Computed values

[DFT (r2SCAN)] SrIr2As2 (strontium iridium arsenide) in I4/mmm, (103)-oriented surface, Ir-terminated, with As beneath: surface energy σ = 0.6 J/m²
[r2SCAN+rVV10] zinc-blende MnTe (111) surface (remark: may be polar): surface energy σ = 0.6 J/m²
[DFT (r2SCAN)] LaNi3PdGa intermetallic in P2/m, (11-2)-oriented surface, ISPIN = 1: surface energy σ = 1.6 J/m²
[DFT (r2SCAN)] Ti3SiC2 MAX phase (20-21) surface: surface energy σ = 2.2 J/m²
[DFT (r2SCAN)] Sc4ZrN5 (scandium zirconium nitride) in Immm, (105)-oriented surface: surface energy σ = 1.4 J/m²
[r2SCAN+rVV10] Cs2Pt2In intermetallic in C2/m, (001)-oriented surface: surface energy σ = 0.1 J/m²
[DFT (r2SCAN)] La13Gd3O23 in P3m1, (0001) surface: surface energy σ = 0.8 J/m²
[DFT (r2SCAN)] Hf7SnO (hafnium tin oxide) in P3m1, (20-21)-oriented surface: surface energy σ = 1.7 J/m²
[DFT (r2SCAN)] Sc5Ga3 in C2/m, (201) surface: surface energy σ = 1.5 J/m²
[DFT-PBEsol] B1 NpTe (110) surface, film thickness 12.9 Å: surface energy σ = 1.0 J/m²
[DFT (r2SCAN)] ZrTiAl intermetallic in P6_3/mmc, (10-12)-oriented surface: surface energy σ = 1.9 J/m²
[DFT (r2SCAN)] Ta4GaC3 (tantalum gallium carbide) in P6_3/mmc, (10-10)-oriented surface: surface energy σ = 2.3 J/m²
[r2SCAN+rVV10] NaGaTe2 (sodium gallium telluride) in I4/mcm, (211)-oriented surface: surface energy σ = 0.4 J/m²
[DFT-PBEsol] IrCo4Al5 in Cmmm, (010) surface, 10.1 Å film: surface energy σ = 2.5 J/m²
[DFT (r2SCAN)] La2NSe (103) surface in P4/nmm: surface energy σ = 0.6 J/m²
[r2SCAN+U] wolframite-type NiMoO4 in P2/c, (010) surface: surface energy σ = 0.7 J/m²
[DFT (r2SCAN)] Pb2OF2 (100) surface in P4_2/nmc, film thickness 16.3 Å: surface energy σ = 0.4 J/m²
[vdW-DF3-opt1] VCoNi2Si5 (vanadium cobalt nickel silicide) in Imm2, (010)-oriented surface, film thickness 7.6 Å (remark: doubtful: it includes the strain energy of another functional's geometry): surface energy σ = 1.9 J/m²
[DFT-PBEsol] Sc7Ti4N12 (scandium titanium nitride) in P-1, (21-2)-oriented surface: surface energy σ = 1.2 J/m²
[DFT (r2SCAN)] Sc15Sb17S48 (1-10) surface in P1 (remark: may be polar): surface energy σ = 0.5 J/m²
[BEEF-vdW] Ag3Cu2Al3 intermetallic in R3m, (11-20)-oriented surface, film thickness 5.7 Å (remark: doubtful: it includes the strain energy of another functional's geometry): surface energy σ = 1.0 J/m²
[DFT (r2SCAN)] Pb2HgO2(SO4) in P-1, (102)-oriented surface: surface energy σ = 0.3 J/m²
[DFT (r2SCAN)] VCo4 intermetallic in I4/m, (231)-oriented surface: surface energy σ = 2.7 J/m²
[DFT (r2SCAN)] Li3YMn2Zr2N6 (30-1) surface in Pc (remark: may be polar): surface energy σ = 1.1 J/m²
[r2SCAN+D4] AgHg2BSe4 (100) surface in I-4, film thickness 14.4 Å (remark: doubtful: it includes the strain energy of another functional's geometry): surface energy σ = 0.5 J/m²
[DFT (r2SCAN)] ThCo3 intermetallic in Cmcm, (041)-oriented surface: surface energy σ = 1.5 J/m²
[DFT (r2SCAN)] Pt5Ge in C2/m, (111) surface (remark: perhaps lowered by a distortion): surface energy σ = 1.4 J/m²
[r2SCAN+rVV10] Rb6Au2Se (rubidium gold selenide) in R-3m, (0001)-oriented surface: surface energy σ = 0.1 J/m²
[r2SCAN+rVV10] La3Pt4In7 intermetallic in C2/m, (100)-oriented surface: surface energy σ = 1.2 J/m²
[DFT (r2SCAN)] NdIrIn2 intermetallic in Cmcm, (010)-oriented surface, Nd-terminated, with 2 In beneath: surface energy σ = 0.9 J/m²
[DFT (r2SCAN)] Sc3Rh2Pt intermetallic in P4/mmm, (101)-oriented surface, film thickness 9.1 Å: surface energy σ = 2.0 J/m²
[r2SCAN+rVV10] Ba3Pb2(BO3)3Cl (011) surface in C222_1 (remark: perhaps lowered by a distortion): surface energy σ = 0.8 J/m²